Calculated properties

Compound	Theory	Remark	Vibrational contribution to the entropy at 300 K [k_B per atom]	Zero point energy E<sub>ZP</sub> [meV atom⁻¹]
amorphous silicon boron oxynitride (B/(Si+B) = 0.21, N/(N+O) = 0.29)	r2SCAN+rVV10	a learned potential made the glass	1.47	112